{"formula": "rhombohedral SrPdZn2", "sg": "No. 160", "xc": "r²SCAN", "elastic tensor component C11 [GPa]": 115, "elastic tensor component C12 [GPa]": 63.4, "elastic tensor component C13 [GPa]": 21.1, "elastic tensor component C33 [GPa]": 77.8, "elastic tensor component C44 [GPa]": 11.9, "elastic tensor component C14 [GPa]": 1.3}
{"formula": "monoclinic La2FeGaO6", "sg": "No. 14", "xc": "r²SCAN+U", "elastic tensor component C44 [GPa]": 99.8, "elastic tensor component C55 [GPa]": 98.1, "elastic tensor component C66 [GPa]": 76.5, "elastic tensor component C15 [GPa]": 0.6, "elastic tensor component C25 [GPa]": 2.5, "elastic tensor component C35 [GPa]": -3.8}